First-principles data

Q: What does WC give for AgCuPbY (space group F$\bar{4}$3m)?
A: The unit cell volume (16 atoms) is 322.6 Å³.

Q: What does r²SCAN+rVV10 give for AlO$_{5}$ScSi (space group P$\bar{1}$)?
A: The cell volume V (32 atoms) is 330.6 Å³.

Task: estimate the DFT-PBEsol result for Br$_{4}$CsIn$_{2}$Tl (space group P2/m).
Answer: unit cell volume 299.8 Å³ and number of atoms in the cell 8

Task: estimate the DFT-r2SCAN result for Rh2Al5 (space group P63/mmc).
Answer: volume of the unit cell 423.4 Å³ and number of formula units Z 4